Simulation summary

DFT-r2SCAN gives LiCmO₂ (space group P2₁/c, no. 14) a computed electronic band gap of 3.36 eV.